Computed values

With r2SCAN+U, we obtain for LiVP2O7 (P21) (at 600 K) a cubic forces at classical thermal displacements percent of harmonic of 19, a four phonon percent of heat carrying phonons scattering of 23 and a tunnelling percent of conductivity of 23.
Calculations on ScIrGe (Pnma) with r2SCAN meta-GGA yield a mean interband ε2 from 800 to 2500 nm of 20.
With DFT (PBEsol), we obtain for MnIn (P4/mmm) a bulk modulus of 97 GPa.
With r2SCAN meta-GGA, we obtain for LaPdGe$_3$ (P2/m) an electrons per atom (filled shells, Ge 4s) of 1.4, a band centre from the Fermi level (filled shells, Ge 4s) of -8.65 eV, an electrons per atom (filled shells, Ge 4p) of 2.7 and a band centre from the Fermi level (filled shells, Ge 4p) of -3.13 eV.
With r2SCAN+rVV10, we obtain for BaSrAu$_2$Sb$_2$ (P$\bar{3}$m1) an electrons per atom (filled shells, Sb 5p) of 4.4 and a band centre from the Fermi level (filled shells, Sb 5p) of -2.99 eV.
Calculations on MgRh$_2$Bi (Fm$\bar{3}$m) with r2SCAN with spin–orbit coupling yield an orbital moments (spins along a, Rh) of 0.056 μB.
With r2SCAN meta-GGA, we obtain for Zr$_2$Co$_3$Ga (P6$_3$/mmc) a log moment slope with log volume of 1.87 and a hydrostatic bulk modulus of 141 GPa.
Calculations on a (110)-cut slab of MoMn$_2$Al (thickness of about 8 Å, with substitution of the outermost Al by In) with DFT (PBEsol) yield a magnetic moment of 0.57 μB per atom.